Calculated properties

CaSi₂ (P4₃32)
functional: DFT (r2SCAN)
partial DOS of Ca 3d states at EF per eV and Ca atom: 0.15
partial DOS of Si 3p states at EF per eV and Si atom: 0.17

Cu₂RhTiO₆ (Ibca)
functional: DFT (r2SCAN)
V/N: 10.4 Å³ per atom

BaLa₂Mg₉ (R3̄m)
functional: DFT (r2SCAN)
unscreened Drude ħω_p: 3.14 eV
minimum unscreened ħω_p over polarizations: 3.04 eV
lowest plasmon frequency: 9.99 eV
plasmonic quality factor −ε1/ε2 at 633 nm: 0.71
total solar absorptance of an opaque surface: 33 %
T_lum (film thickness 10 nm): 29 %

Cs₂ReBr₄Cl₂ (C2/m)
functional: hybrid DFT (HSE06)
calculated band-gap energy: 2.89 eV

Sr₃CoNbO₇ (Cm)
functional: r2SCAN+U
V/N: 13.6 Å³ per atom

Al, (101̄1) thin film, ~11 Å thick, outermost Al replaced by Cu
functional: hybrid DFT (HSE06)
N(E) within ~0.2 eV of EF: 0.322 states/eV per atom

HfSnO₄ (I4̄m2), temp. 600 K
functional: DFT (r2SCAN)
median MFP of heat-carrying phonons: 21 nm
median phonon group velocity (heat-carrying modes): 2.9 km s⁻¹
median heat-carrier lifetime: 6.5 ps

La2MgGa4Al3 (P-4m2)
functional: DFT (r2SCAN)
rigidity modulus: 39.5 GPa
E-modulus: 99.8 GPa
negative ratio of transverse to axial strain: 0.26
crystal density: 5.22 g/cm^3
inverse volume compressibility: 70.2 GPa
universal anisotropy index (5G_V/GR + KV/KR − 6): 0.39

Tl₂AgPu₃O₁₂ (C2/m)
functional: DFT (r2SCAN)
volume magnetization μ0M: 0.039 T

Ca₃VO₄ (P2/c)
functional: DFT-PBEsol
harmonic mean of the directional hole effective masses: 3.082 mₑ
Hill shear modulus: 86.19 GPa
polycrystalline Young's modulus (Hill): 212.5 GPa
highest spin magnetic moment among all atomic sites: 2.114 μ_B
VRH Poisson's ratio: 0.233

EuCl2F (C2/c)
functional: DFT (r2SCAN)
volume magnetization μ0M: 0.80 T

FePt₅Ga₂ (Cmmm)
functional: DFT (r2SCAN)
net magnetic moment μ: 0.00 μ_B/atom

Cs3CuTeS9 (Cmce)
functional: r2SCAN+rVV10
calculated direct gap Eg^dir: 1.50 eV
calculated fundamental gap including spin–orbit effects: 1.48 eV

Ce₄GePo₃ (I4/mmm)
functional: r2SCAN+rVV10
dNN(Ce–Ge): 3.00 Å
dNN(Ce–Po): 3.23 Å

Al3As2P (P3m1)
functional: DFT-PBEsol
harmonic mean of the directional hole effective masses: 0.275 mₑ
Hill shear modulus: 41.82 GPa
polycrystalline Young's modulus (Hill): 106.1 GPa
second-order elastic constant C11: 140.6 GPa
second-order elastic constant C12: 48.99 GPa

MgP₄ (P2₁/c)
functional: hybrid DFT (HSE06)
calculated band-gap energy: 1.19 eV

VMo₂ (001) surface (I4/mmm), 18.4 Å thin film
functional: DFT (r2SCAN)
N(E) within ~0.2 eV of EF: 0.998 states/eV per atom

RbGaPH (P3m1)
functional: DFT-PBEsol
effective mass of electrons: 0.14 mₑ

GaAl7P2As6 (Pm)
functional: TASK
harmonic mean of the directional hole effective masses: 0.315 mₑ

Zr₂AlC MAX phase (P6₃/mmc)
functional: DFT (r2SCAN)
zirconium electric field gradient (Vzz): 4.01 ×10²¹ V/m²
zirconium electric field gradient (EFG) asymmetry parameter: 0.00
Zr NQCC (absolute value): 17.0 MHz
highest zero-field quadrupole resonance frequency of the Zr nuclei: 5.11 MHz
aluminum electric field gradient (Vzz): -5.38 ×10²¹ V/m²
aluminum electric field gradient (EFG) asymmetry parameter: 0.00

Pb₂Ga₄SiO₁₀ (Fdd2)
functional: DFT (r2SCAN)
B0: 24 GPa

IrGe contact to SiGe (110)
functional: DFT (r2SCAN)
interfacial energy γ: 0.55 J/m²

I41md NbAs(101) on Fm-3m HfO2(111)
functional: r2SCAN+rVV10
minimum distance across the interface d_min: 2.07 Å
interface dipole (ID): 0.328 eV

rhombohedral Ga₂O₃ (0001)/trigonal HfS₂ (0001) heterojunction
functional: r2SCAN+rVV10 with HSE06 band edges
valence band discontinuity ΔEv (positive if higher in the film): -0.02 eV
conduction band discontinuity ΔEc (positive if higher in the film): 2.76 eV

GeSiCSn (Pmm2)
functional: optB88-vdW
calculated band-gap energy: 0.00 eV

monoclinic HfO₂, Sr(Hf)-Fᵢ associate
functional: DFT (r2SCAN)
remark: Sr_Hf–F_i can rearrange into a lower defect; F_i can rearrange into a lower defect
binding energy Eb (energy cost of separating the pair) for Sr(Hf)²⁻ + Fᵢ⁻ ⇌ (Sr(Hf)-Fᵢ)³⁻: 0.39 eV

Pd3Ag (Pm-3m)
functional: RPA@r2SCAN
E_form: -0.02 eV atom⁻¹

Y3Pd5Ga6 (Pmmn)
functional: DFT (r2SCAN)
occupation n_4p per Ga atom: 2.2
occupied Ga 4p band center relative to the Fermi level: -3.05 eV

HfRhPtIn (100) surface (I4̄m2), 4.2 Å thin film
functional: hybrid DFT (HSE06)
workfunction: 4.11 eV

LaCu₄Ga (F4̄3m)
functional: DFT (r2SCAN)
effective mass of electrons: 0.76 mₑ

BaMgPH (P3m1)
functional: TASK
remark: doubtful
effective mass of electrons: 0.51 mₑ

WMoS4 (P-3m1), Re on Mo's site
functional: r2SCAN+rVV10 with HSE06 band edges
(+/0) defect level above the top of the valence band: 0.89 eV
(+/0) defect level below the bottom of the conduction band: 0.45 eV
(0/-) defect level above the top of the valence band: 1.33 eV
(0/-) defect level below the bottom of the conduction band: 0.01 eV